Computed values

- AgMg$_2$AlTe$_4$ in #121, substitutional Si impurity at the Al site: r²SCAN+rVV10 with HSE06 band edges unpaired electrons (charge +1) 0.00, unpaired electrons (charge 0) 1, unpaired electrons (charge -1) 0.00
- zinc-blende magnesium telluride, substitutional Zn impurity at the Mg site: r²SCAN+rVV10 with HSE06 band edges unpaired electrons (charge +1) 1, unpaired electrons (charge 0) 0.00
- magnesium orthovanadate in #166, substitutional Si impurity at the vanadium site: r²SCAN with HSE06 band edges (remark: further charges may be stable) unpaired electrons (charge 0) 1, unpaired electrons (charge -1) 0.00
- Hf$_2$ON$_2$ in #139, Hf self-interstitial: r²SCAN with HSE06 band edges (remark: further charges may be stable) unpaired electrons (charge +4) 0.00, unpaired electrons (charge +3) 1, unpaired electrons (charge +2) 0.00
- Ga$_4$SbAs$_3$ in #215, As self-interstitial: r²SCAN+rVV10 with HSE06 band edges unpaired electrons (charge +1) 0.00, unpaired electrons (charge 0) 1, unpaired electrons (charge -1) 0.00
- RbYS2 in R-3m, interstitial Y: r²SCAN+rVV10 with HSE06 band edges (remark: further charges may be stable) unpaired electrons (charge +3) 0.00, unpaired electrons (charge +2) 1, unpaired electrons (charge 0) 3